## Ti3Nb2Ge3 [P63/mcm]
r2SCAN results
electric field gradient Vzz at Ti: -3.79 ×10²¹ V/m²
titanium electric field gradient (EFG) asymmetry parameter: 0.16
size of the Ti NMR quadrupolar coupling CQ: 22.7 MHz
max. NQR freq. (Ti): 4.84 MHz
electric field gradient Vzz at Nb: -3.95 ×10²¹ V/m²
niobium electric field gradient (EFG) asymmetry parameter: 0.00

## ZnMn3(P2O7)2 [P21/c]
r²SCAN+U results
distance to the convex hull: 60 meV atom⁻¹
volumetric mass density: 3.87 g cm⁻³

## KBeAsO4 [I-4]
r2SCAN results
size of the Be NMR quadrupolar coupling CQ: 0.101 MHz
max. NQR freq. (Be): 0.050 MHz
electric field gradient Vzz at As: 0.154 ×10²¹ V/m²
arsenic electric field gradient (EFG) asymmetry parameter: 0.00
size of the As NMR quadrupolar coupling CQ: 1.15 MHz
max. NQR freq. (As): 0.577 MHz

## KSnH [Ama2], ε_biax = -1% in the (001) plane
PBEsol results
ΔE vs. the undeformed cell: 0.733 meV atom⁻¹
average in-plane stress (tensile positive): -0.388 GPa

## YbZn2As2 [P-3m1], holes
r²SCAN with spin–orbit coupling results
remark: The undoped crystal's own electrons and holes change the coefficient by 10 μV/K or more up to 10²¹ per cm³ at 300 K, up to 10²¹ at 600 K and up to 10²¹ at 900 K, and the second set's often at heavier doping and lower temperature too. Those values, of which some even have their sign reversed, hang on the overlap, and on giving electrons and holes the same relaxation time. r2SCAN can close a real gap. HSE06 gives these bands a gap of 0.55 eV; The holes are so heavy that they may hop rather than move in bands, which the calculation assumes
S (900 K, doping 1e+18 cm⁻³): -82 uV/K
S (900 K, doping 1e+19 cm⁻³): -82 uV/K
S (900 K, doping 1e+20 cm⁻³): -83 uV/K
S (900 K, doping 1e+21 cm⁻³): -90 uV/K

## Tl3PbMn2Cl9 [P-3m1]
r²SCAN+U+rVV10 shifted to the HSE06 gap results
absorption threshold for vertical transitions at α = 1 μm⁻¹: 4.43 eV
computed absorption edge offset above Eg: 0.13 eV
absorption threshold for vertical transitions at α = 10 μm⁻¹: 4.95 eV
α at 589 nm (direct transitions only): 0.00 per μm
ideal PCE at 0.5 μm absorber thickness (direct transitions only): 0.0 %

## Ca2NiC4 [Ibam]
r2SCAN results
distance to the convex hull: 111 meV atom⁻¹
cohesive energy of the solid: 5.76 eV/atom
volumetric mass density: 3.16 g cm⁻³

## W(TeO3)3 [P63], (0001) slab
r²SCAN+rVV10 results
surface formation energy: 0.52 J/m^2

## Ga3AlN4 [Cm], N on Ga's site, site 2a at 0 0 0
r²SCAN with HSE06 band edges results
emission FWHM at room temperature for hole capture in charge state 0: 0.52 eV

## Na3NbF7 [Cm]
r²SCAN shifted to the HSE06 gap results
computed absorption edge offset above Eg: 0.07 eV
absorption threshold for vertical transitions at α = 10 μm⁻¹: 8.09 eV
α at 589 nm (direct transitions only): 0.00 per μm
ideal PCE at 0.5 μm absorber thickness (direct transitions only): 1.9 %

## NaSrMg2F7 [Imma]
r2SCAN results
⟨q_Bader⟩(Na): 0.91 e
⟨q_Bader⟩(Sr): 1.72 e
⟨q_Bader⟩(Mg): 1.79 e
⟨q_Bader⟩(F): -0.89 e

## C10H4F2O2S [Pnma]
r²SCAN+D3(BJ) results
computed smallest direct gap: 3.819 eV